DFT results

compound	symmetry	system	theory	result	experiment
cubic lithium bismuthide	Fm-3m	-	DFT-PBEsol	lattice parameter a 6.645 angstrom; theoretical density 5.202 g/cc; average nearest-neighbor distance 2.877 angstrom	a = 6.722 Å (Fe3Si type), density 5.03 g/cm³ (cubic, X-ray)
LiZn2InSe4	Pc	-	derived from G0W0 with the Wannier-Mott model (from r2SCAN)	calculated absolute offset of the optical energy gap from 2.5 eV 0.19 eV	-
YFe	I41/amd	-	DFT-r2SCAN	theoretical density 5.43 g/cc; formation energy with respect to competing phases 131 meV per atom; cohesive energy Ec 4.27 eV atom⁻¹; D(EF) 0.72 per eV per atom	-
cadmium hafnate	R3c	-	DFT-r2SCAN	atomic volume 12.8 Å³/atom	-
ordered Sc0.5In0.5N	R-3m	-	DFT-PBE	harmonic mean of the directional hole effective masses 0.414 m₀; isotropic shear modulus μ (Hill approximation) 100.1 GPa; E_Hill 253.1 GPa; stiffness matrix element C11 356.6 GPa; stiffness matrix element C12 103.7 GPa	-
MgPt2Al2	P-3m1	-	DFT-PBE	theoretical density 9.13 g/cc; formation energy with respect to competing phases 34 meV per atom; cohesive energy Ec 4.78 eV atom⁻¹; D(EF) 0.35 per eV per atom	-
Cs2PbZnBr6	Pmm2	-	BLYP+D3	me* 0.37 m₀	-
InAl2PAs2	P3m1	-2.25% uniaxial strain along [1-100]	LDA (VWN)	calculated bandgap 0.61 eV	-